Calculated properties

Within r2SCAN meta-GGA, TaNbMo2 (Pmmm) (-1% biaxial strain in the (010) plane) is found to have a longest Nb–X distance (X = first-shell neighbor) of 2.794 angstrom and a lattice strain Δd/d0 of the (010) planes of 1.053 %.